Computed values

According to r2SCAN, cubic BiRb3O3 [#198] (remark: signs depend on the cell's orientation) has a second-harmonic coefficient (d14) of -0.11 pm/V.

According to r2SCAN, SrAl2O4 [P21] (remark: signs depend on the cell's orientation) has a second-harmonic coefficient (d23) of -0.24 pm/V, a second-harmonic coefficient (d16) of 0.04 pm/V, a second-harmonic coefficient (d22) of 0.03 pm/V and a second-harmonic coefficient (d14) of 0.03 pm/V.

At the r2SCAN level, ZnO [P63mc] (remark: signs depend on the cell's orientation) shows a second-harmonic coefficient (d33) of -24.1 pm/V and a second-harmonic coefficient (d31) of 11.0 pm/V.

At the r2SCAN level, LiScAs2O7 [C2] (remark: signs depend on the cell's orientation) shows a second-harmonic coefficient (d22) of 1.60 pm/V, a second-harmonic coefficient (d14) of 0.70 pm/V, a second-harmonic coefficient (d23) of -0.52 pm/V and a second-harmonic coefficient (d16) of 0.31 pm/V.

According to r2SCAN, monoclinic Bi4CaS7 [#8] (remark: signs depend on the cell's orientation) has a second-harmonic coefficient (d12) of -38.3 pm/V, a second-harmonic coefficient (d32) of 29.7 pm/V, a second-harmonic coefficient (d13) of -29.0 pm/V, a second-harmonic coefficient (d11) of -26.1 pm/V, a second-harmonic coefficient (d31) of 22.4 pm/V and a second-harmonic coefficient (d33) of 9.64 pm/V.

At the r2SCAN level, Ba3SrMg2Si4O14 [Cm] (remark: signs depend on the cell's orientation) shows a second-harmonic coefficient (d12) of 0.20 pm/V, a second-harmonic coefficient (d11) of -0.16 pm/V, a second-harmonic coefficient (d32) of -0.14 pm/V, a second-harmonic coefficient (d31) of 0.11 pm/V, a second-harmonic coefficient (d13) of 0.10 pm/V and a second-harmonic coefficient (d33) of 0.00 pm/V.

According to r2SCAN, beta-NaFeO2-type magnesium tin nitride (remark: signs depend on the cell's orientation) has a second-harmonic coefficient (d31) of -2.85 pm/V, a second-harmonic coefficient (d33) of -1.74 pm/V and a second-harmonic coefficient (d32) of -0.71 pm/V.

According to r2SCAN, GaPSeS3 [P1] (remark: signs depend on the cell's orientation) has a second-harmonic coefficient (d22) of -3.07 pm/V, a second-harmonic coefficient (d16) of -1.91 pm/V, a second-harmonic coefficient (d12) of 1.06 pm/V and a second-harmonic coefficient (d33) of 0.31 pm/V.